According to r2SCAN+U with independent particles and r2SCAN+U's gap, HfVO4 (space group P2/c) has an electronic permittivity by independent particles of 6.02, an absorption coefficient at 589 nm of 0.55 per μm and a limiting solar efficiency of a film 50 nm thick of 2.7 %.